First-principles data

monoclinic TiScNa2O4 (#10) was studied in LAK (remark: another spin order may be lower), where its total spin moment equals 1.00 μB/formula unit.
Within DFT (r2SCAN), Be5(BF4)2F8 (C2) is found to have a total spin moment of 0.00 μB/formula unit.
Within mBEEF, rhombohedral CoMgLiNaF6 (#146) (remark: doubtful: the cell isn't fully relaxed; another spin order may be lower) is found to have a total spin moment of 3.0 μB/formula unit.
orthorhombic Pb2SbVO6 (#25) was studied in DFT (PBE) (remark: another spin order may be lower), where its total spin moment equals 0.75 μB/formula unit.